[r²SCAN+rVV10] Ba2IrBiN [P4/mmm]: interband ε2 (0.5 eV) = 31, interband ε2 (0.75 eV) = 17, interband ε2 (1 eV) = 12, interband ε2 (1.25 eV) = 9.3, interband ε2 (1.5 eV) = 7.2, interband ε2 (2 eV) = 4.8
[r2SCAN] NbNiSi [Pnma]: energy of formation = -0.76 eV per atom
[r2SCAN] La2MnPt4Si3 [P-4m2]: states at Fermi level with spin-orbit coupling = 0.47 per eV per atom, cohesive energy with spin-orbit coupling = 5.65 eV/atom
[OFR2] Mg2ZnCdTe4 [Pm], (001)-plane biaxial strain: -1.2%: computed band gap = 1.81 eV
[PBEsol] ScRh5Al7(103) surface [Imm2]: surface energy = 1.81 J/m²
[r²SCAN+rVV10] IST (In3SbTe2) [Immm]: net moment = 0.00 μB per atom
[revM06] Sn4SeTe3 [Cmmm], neutral Se vacancy, 32-atom cell (remark: doubtful): computed widest gap near the Fermi level = 1.126 eV, computed gap between filled and empty levels = 1.126 eV
[r²SCAN+rVV10] NiSi2Sb [P2_1/m]: volume = 17.6 Å³ per atom
[r²SCAN+rVV10] cubic RbI (110) with a rhombohedral Al2O3 (01-12) overlayer, lattice match 2: work of separation = 0.332 J/m², shortest distance across = 2.87 Å, interface dipole = 0.788 eV
[r²SCAN+U+rVV10] MnGe3I8 [R-3m]: electrons per atom (filled shells, Mn 3d) = 5.2, band centre from the valence band top (filled shells, Mn 3d) = -4.08 eV, electrons per atom (filled shells, Ge 4s) = 2.0, band centre from the valence band top (filled shells, Ge 4s) = -6.45 eV, electrons per atom (filled shells, Ge 4p) = 1.9, electrons per atom (filled shells, I 5p) = 5.2
[r²SCAN shifted to the HSE06 gap] Fr3WH7 [Fmm2]: refractive index at long wavelengths = 1.89, electronic permittivity = 3.56, refractive index at 589 nm = 1.95, birefringence at long wavelengths = 0.016, birefringence at 589 nm = 0.023, onset of direct absorption at 1 per μm = 2.67 eV
[r2SCAN] Nb4N5 [I4/m]: daylight through a 10 nm film = 27 %, width of hyperbolic range = 0.69 eV, mean interband ε2 from 800 to 2500 nm = 16
[r²SCAN+rVV10 with HSE06 band edges] F-43m ZnS(110) on F-43m BN(110): valence offset (film less substrate) = 0.86 eV, conduction offset (film less substrate) = -1.53 eV
[r2SCAN] CoPd2Zn [P4mm], (001)-plane biaxial strain: +1.5%: net moment = 0.48 μB per atom
[r2SCAN] Sc6MnAl2 [P-62m]: permittivity at 633 nm (ε1) = -0.58, permittivity at 633 nm (ε2) = 13
[r²SCAN+rVV10] glassy Ge32Te21Se28S19 (remark: a learned potential made the glass): electronic dielectric constant = 7.60, static dielectric constant = 11.5